Compound  Space group  Functional  Calculated band gap [eV]
C40H24N6O8Zn2  P-1  HSE06  3.58
KNaGe2Cl6  #15  HSE06  4.58